Computed values

Calculations on interstitial Ga in CaGa2O4 (monocalcium gallate) [Pna2_1] with HSE (remark: further charges may be stable) yield a transition level above valence band (+3/+1) of 3.41 eV, a transition level below conduction band (+3/+1) of 1.46 eV, a transition level above valence band (+1/0) of 4.83 eV and a transition level below conduction band (+1/0) of 0.04 eV.
With r2SCAN+U, we obtain for CaNiF6 [R-3] a nearest neighbours (Ni–F) of 1.77 Å and a nearest neighbours (Ca–F) of 2.28 Å.
With HSE, we obtain for Mg3Ta3Nb3O11 [P3m1] (temperature: 300) a lattice thermal conductivity along c at 300 K by the Boltzmann equation in HSE06 of 12.65 W/(m K).
With GGA-PBEsol, we obtain for Nb2Ti2CN3 [Pm] a volume of 10.3 Å³/atom.